We ran r²SCAN on hexagonal VWCo$_6$ (P$\bar{6}$m2) and found that its MFA critical temperature T$_c$ is 507 K and its Curie-Weiss temperature θ$_{CW}$ is -615 K.

When LaCoF5 (C2/c) is calculated with r2SCAN+U, the MFA critical temperature T$_c$ is 37 K and the Curie-Weiss temperature θ$_{CW}$ is -38 K.

We ran r2SCAN+U on monoclinic NaNiZr$_2$F$_{11}$ (C2/m) and found that its MFA critical temperature T$_c$ is 2.1 K and its Curie-Weiss temperature θ$_{CW}$ is -2.2 K.

When Ag5OF4 (I4/m) is calculated with r²SCAN, the MFA critical temperature T$_c$ is 208 K, the Curie-Weiss temperature θ$_{CW}$ is 208 K and the width of the magnon spectrum is 224 meV.

We ran r²SCAN on La3In4 (Immm) and found that its MFA critical temperature T$_c$ is 142 K and its Curie-Weiss temperature θ$_{CW}$ is 142 K.

We ran r²SCAN on tetragonal V$_2$FeRh (P4/mmm) and found that its MFA critical temperature T$_c$ is 1120 K and its width of the magnon spectrum is 469 meV.